Simulation summary

CCSD(T) embedded in RPA+ run on WS2, Cl migration by the interstitial mechanism, bulk 2H, charge -1 (remark: r2SCAN's barrier changed by -0.32 eV from the smaller supercell to the larger, so it may not be converged in the cell's size; r2SCAN's value in the smaller cell, where this and the later corrections are taken, differs from the larger cell's by 0.30 eV; The program warned of gap_may_close; this method missed its lab check) finished: barrier height for (0 0 1) in-plane migration = 1.51 eV
DFT-r2SCAN run on aluminium nitride, interstitial antimony diffusion, -1 charge state (remark: r2SCAN's barrier changed by +0.52 eV from the smaller supercell to the larger, so it may not be converged in the cell's size) finished: migration energy for two-dimensional diffusion in the (0 0 1) plane = 2.15 eV, upper bound to the energy barrier for migration in three dimensions = 2.23 eV
r²SCAN+rVV10 on a learned potential's paths run on hexagonal GST147 (space group P-3m1, #164), tellurium diffusion via vacancies, ion charge: -2, path: the easiest finished: migration barrier = 0.99 eV
RPA+ on r²SCAN's orbitals run on ZrO2, Nb migration by the vacancy mechanism, monoclinic, on Zr's site, paired with a vacancy of Zr, charge -3 (remark: this method missed its lab check) finished: activation energy for migration along [0 0 1] = 3.21 eV
RPA+ on HSE06's orbitals run on zircon-type ZrSiO4, nitrogen–vacancy pair moving on the oxygen sublattice, +1 charge state (remark: In r2SCAN a form with the empty site further from the guest, or the host further rearranged, lies up to 0.5 eV below the lowest compact form; The r2SCAN search in 96 sites also met a path whose top is at only about 1.8 eV; this method missed its lab check) finished: activation energy for migration along [1 0 0] = 2.15 eV
DFT-r2SCAN run on iridium, silver–vacancy pair moving on the iridium sublattice finished: 3D migration barrier = 2.69 eV, maximum E_saddle among steps that move the dopant = 1.07 eV, activation energy of diffusion = 4.09 eV, vacancy formation energy = 1.58 eV, Eb(sol–vac) (attraction positive) = 0.18 eV
r²SCAN on a learned potential's paths run on 3R-copper(I) gallium oxide, interstitial copper diffusion, ion charge: 1, path: the easiest finished: migration barrier = 0.09 eV
DFT-HSE06 run on monoclinic hafnium(IV) oxide (space group P21/c, #14), interstitial silver diffusion, +2 charge state, unpaired electrons: 1 finished: migration energy for two-dimensional diffusion in the (1 0 0) plane = 2.85 eV
DFT-r2SCAN run on corundum aluminum(III) oxide (space group R-3c, #167), germanium–vacancy pair moving on the aluminum sublattice, -2 charge state finished: migration energy for two-dimensional diffusion in the (0 0 1) plane = 2.31 eV, maximum E_saddle among steps that move the dopant = 2.31 eV, upper bound to the energy barrier for migration in three dimensions = 2.54 eV
DFT-r2SCAN run on InGaZnO4 (space group P2/m), Li migration by the interstitial mechanism, ordered crystalline, charge +1 finished: migration barrier Em in the [0 1 0] direction = 0.35 eV, two-dimensional migration barrier ΔEm in the (0 0 1) plane (upper limit) = 0.53 eV, upper bound to the energy barrier for migration in three dimensions = 2.68 eV
DFT-HSE06 run on cadmium(II) telluride, interstitial gold diffusion, +1 charge state finished: 3D migration barrier = 0.49 eV
RPA+ on HSE06's orbitals run on rocksalt potassium iodide, iodine diffusion via vacancies, +1 charge state finished: migration barrier for a nearest-neighbor hop of 5.02 Å = 0.70 eV
DFT-r2SCAN run on diamond-cubic carbon (space group Fd-3m, #227), tin–vacancy pair moving on the carbon sublattice, -2 charge state (remark: r2SCAN's barrier changed by -0.90 eV from the smaller supercell to the larger, so it may not be converged in the cell's size) finished: 3D migration barrier = 9.92 eV, maximum E_saddle among steps that move the dopant = 9.92 eV
CCSD(T) embedded in RPA+ run on gallium mononitride, germanium–vacancy pair moving on the gallium sublattice, -2 charge state (remark: this method missed its lab check) finished: barrier height for (0 0 1) in-plane migration = 2.67 eV
DFT-r2SCAN run on zinc monoselenide, interstitial magnesium diffusion, +2 charge state (remark: this method missed its lab check) finished: 3D migration barrier = 0.79 eV
r²SCAN+rVV10 on a learned potential's paths run on CuYBaTe3 (space group Cmcm, #63), copper diffusion via vacancies, ion charge: 1, path: the easiest finished: migration barrier = 1.39 eV
DFT-HSE06 run on ordered ferroelectric Hf0.5Zr0.5O2, interstitial hydrogen diffusion, +1 charge state (remark: this method missed its lab check) finished: barrier height for (0 1 0) in-plane migration = 0.85 eV
RPA+ on r²SCAN's orbitals run on orthorhombic yttrium(III) fluoride, interstitial tungsten diffusion, +2 charge state, unpaired electrons: 2 (remark: this method missed its lab check) finished: activation energy for migration along [0 1 0] = 1.89 eV
DFT-HSE06 run on zincblende zinc monosulfide, chlorine–vacancy pair moving on the sulfur sublattice, +1 charge state (remark: this method missed its lab check) finished: 3D migration barrier = 2.78 eV
DFT-HSE06 run on CaF2 (space group Fm-3m), Ga migration by the interstitial mechanism, fluorite-type, charge +3 (remark: r2SCAN's barrier changed by -0.60 eV from the smaller supercell to the larger, so it may not be converged in the cell's size) finished: 3D migration barrier = 1.59 eV
DFT-r2SCAN run on platinum, silver–vacancy pair moving on the platinum sublattice finished: 3D migration barrier = 1.10 eV, maximum E_saddle among steps that move the dopant = 0.69 eV, activation energy of diffusion = 1.76 eV, vacancy formation energy = 0.58 eV, Eb(sol–vac) (attraction positive) = -0.07 eV [measured: Pt (Fm-3m): activation energy of diffusion = 2.68 eV (for Ag, at 0.67-0.92 of melting point)]
DFT-r2SCAN run on SiC (space group F-43m), O migration by the interstitial mechanism, 3C, charge 0 (remark: r2SCAN's barrier changed by +0.33 eV from the smaller supercell to the larger, so it may not be converged in the cell's size) finished: 3D migration barrier = 2.85 eV
DFT-HSE06 run on rutile tin(IV) oxide (space group P42/mnm, #136), titanium–vacancy pair moving on the tin sublattice, -4 charge state finished: migration barrier Em in the [0 0 1] direction = 3.27 eV, maximum E_saddle among steps that move the dopant = 2.40 eV
RPA+ on r²SCAN's orbitals run on zincblende boron nitride, interstitial zinc diffusion, +2 charge state (remark: this method missed its lab check) finished: 3D migration barrier = 1.53 eV